DFT results

| compound | symmetry | method | result |
|---|---|---|---|
| wurtzite BeTe | P63mc | SCAN | unit-cell volume 89.80 Å³; number of atoms in the cell 4; volume per atom 22.45 Å³ |
| ThNTe | No. 129 | DFT-r2SCAN | unit-cell volume 142.9 Å³; number of formula units Z 2 |
| LaW2Si2C | P4/mmm | r2SCAN+SOC | cell volume V (6 atoms) 98.18 Å³ |
| Mg₅Zn₂As₂Te₄ | No. 164 | r2SCAN+rVV10 | cell volume V 300.7 Å³; number of formula units Z 1 |
| cubic CsSnBr3 | Pm-3m | PBE+D3(BJ) | conventional cell volume (5 atoms) 194.9 Å³ |
| CsGeSbBr₆ | No. 149 | DFT (LDA) | cell volume V (9 atoms) 339.0 Å³; volume per atom 37.66 Å³ |
| Cs₄HgTeF₄ | No. 156 | rev-vdW-DF2 | volume of the unit cell (Z = 4) 1167 Å³ |
| SrZrO3 | P4/mbm | DFT-PBE | cell volume V (Z = 2) 142.3 Å³ |